Computed values

Compound  Symmetry  Case  Functional  Remark  Result
amorphous 72.6ZrO2·27.4Ta2O5  -  -  r2SCAN+rVV10  a learned potential made the glass  harmonic heat capacity (500 K) 0.430 J/(g K); harmonic heat capacity (600 K) 0.445 J/(g K)
CsSH  I4/m  (112) surface  r2SCAN  -  surface energy 0.2 J/m²
KAlSiO4  I-4  -  LDA  -  hole mass (harmonic mean over directions) 2.357 m_e
Hf3NbO8  Cmmm  ε_[001] = +2%, uniaxial  HSE06  doubtful: a missing or small moment may come from starting with too little spin, or none  theoretical band gap 0.0 eV
double perovskite Ba2ScSbO6  -  +2.25% (001) biaxial strain  r2SCAN  -  lowest optical phonon at the zone centre (negative if imaginary) 105.8 cm⁻¹; mean electronic relative permittivity 4.211; long-wavelength refractive index (mean over directions) 2.052; birefringence (extraordinary less ordinary index) 0.008
LiBSe3  P-1  -  r2SCAN  -  nearest neighbours (B–Se) 1.92 Å; nearest neighbours (Li–Se) 2.64 Å
PtSO4  C2/c  -  r2SCAN  -  formation energy -1.0 eV per atom
Cd on Ge(110)  -  -  r2SCAN with HSE06 band edges  -  electron barrier 0.687 eV; hole barrier -0.0340 eV